Computed values

Compound & Space group & Method & Result \\
\hline
TiMoN & No. 119 & PET-MAD-S 1.6 (machine-learned potential) & volume of the conventional unit cell 143.6 Å³; number of formula units Z 4; volume per atom 11.97 Å³ \\
Al₈Te₃Se₃S₂ & No. 6 & LDA & unit-cell volume (16 atoms) 407.2 Å³; volume per atom 25.45 Å³ \\
TlPbHgCl₅ & No. 15 & r²SCAN+rVV10 & volume of the unit cell 1005 Å³; number of formula units Z 4 \\
ordered Si₀.₅Ge₀.₁₂₅Sn₀.₃₇₅ & No. 8 & PET-OMat-S (machine-learned potential) & volume of the conventional unit cell (16 atoms) 418.9 Å³ \\
Tl₂Ag₂SiS₄ & No. 72 & r²SCAN+rVV10 & unit cell volume (36 atoms) 832.0 Å³ \\
TaMn₂Pt₈ & No. 12 & r²SCAN & unit cell volume (Z = 2) 335.7 Å³ \\
Mo₂Si & No. 162 & r²SCAN & unit-cell volume (9 atoms) 158.5 Å³ \\
LiLa2MnO6 & R-3 & r²SCAN+U & cell volume (hexagonal axes) 342.6 Å³; number of atoms in the cell 30 \\
InAl₂B₂As₅ & No. 44 & PBEsol & cell volume (20 atoms) 389.7 Å³; volume per atom 19.49 Å³ \\
ZnInAsSe & No. 160 & PET-OMAD-S (machine-learned potential) & unit cell volume (hexagonal axes, 12 atoms) 306.4 Å³ \\
chalcopyrite ZnSiAs2 & I-42d & r²SCAN & cell volume 343.4 Å³; number of formula units Z 4; volume per atom 21.46 Å³ \\
La₃Mg₃IrPt₂ & No. 189 & r²SCAN & cell volume V 209.5 Å³; number of atoms in the cell 9; volume per atom 23.28 Å³ \\
LiScGe₂O₆ & No. 14 & r²SCAN & cell volume 470.0 Å³; number of atoms in the cell 40; volume per atom 11.75 Å³ \\
IBrCl₂ & No. 2 & LDA & conventional cell volume 227.0 Å³; number of formula units Z 2 \\
N-phase sodium niobate & - & r²SCAN & unit-cell volume (hexagonal axes) 358.8 Å³; number of atoms in the cell 30; volume per atom 11.96 Å³ \\
NdGa₃ & No. 194 & r²SCAN & volume of the unit cell 163.8 Å³; number of formula units Z 2 \\
NaTh₂As₃ & No. 71 & r²SCAN+rVV10 & volume of the unit cell 331.1 Å³; number of atoms in the cell 12; volume per atom 27.59 Å³ \\
Cs₃CaSn₂Br₉ & No. 46 & r²SCAN+rVV10 & volume of the unit cell 2242 Å³; number of formula units Z 4; volume per atom 37.37 Å³ \\
MgP₂N₄ & No. 7 & r²SCAN & cell volume 152.0 Å³; number of formula units Z 2; volume per atom 10.86 Å³ \\
Ge5Sb3 & Pm-3m & LDA & cell volume V (Z = 1) 177.0 Å³ \\
HgTl₂Cl₂ & No. 139 & PBEsol & conventional cell volume (Z = 2) 345.1 Å³; volume per atom 34.51 Å³ \\
V2C & P-3m1 & r²SCAN & unit cell volume (3 atoms) 32.28 Å³ \\
GaSnTaS5 & P3m1 & r²SCAN+rVV10 & unit cell volume 341.8 Å³; number of formula units Z 2 \\
B4N3Sb & Pmm2 & PBE+D3(BJ) & volume of the unit cell 108.2 Å³; number of formula units Z 1 \\
gold & No. 225 & revPBE+D3(BJ) & volume of the unit cell (4 atoms) 67.62 Å³ \\
FeCrCl₄ & No. 18 & r²SCAN+U+rVV10 & unit cell volume 256.9 Å³; number of formula units Z 2 \\
Sc₂SbTe & No. 123 & WC & volume of the conventional unit cell (4 atoms) 98.43 Å³ \\
Ga4AlPAs4 & I-4m2 & PBE+D3 & unit-cell volume 461.9 Å³; number of formula units Z 2; volume per atom 23.09 Å³ \\
Ca₃Re₄Ge₄ & No. 217 & r²SCAN & cell volume 462.9 Å³; number of formula units Z 2 \\
MgZn₆Se₅Te₂ & No. 160 & PET-OMat-S (machine-learned potential) & unit cell volume (hexagonal axes, 42 atoms) 1084 Å³; volume per atom 25.81 Å³ \\
CoSnSe₃ & No. 11 & r²SCAN+rVV10 & volume of the conventional unit cell 215.2 Å³; number of formula units Z 2; volume per atom 21.52 Å³ \\
NaNbF6 & Fm-3m & PBE & unit cell volume (Z = 4) 616.3 Å³ \\